Calculated properties

| Crystal | Space group | Theory | Film's extinction coefficient k at 633 nm | Film's refractive index n at 633 nm |
|---|---|---|---|---|
| Mg<sub>3</sub>Al<sub>4</sub>C<sub>4</sub>Se | R-3m, #166 | r²SCAN with the gap of HSE06, with independent particles | 0.00 | 2.73 |